[DFT (r2SCAN)] Ti₅Al₂ in C2/m: Drude plasma energy ħΩ_p = 1.93 eV, Fermi velocity vF (rms) = 1.85 ×10⁵ m/s, electrical resistivity times electron MFP = 26.5 ×10⁻¹⁶ Ω m², minimum plasma frequency = 1.42 eV, maximum plasma frequency = 2.30 eV, ρλ product along the best axis = 19.6 ×10⁻¹⁶ Ω m²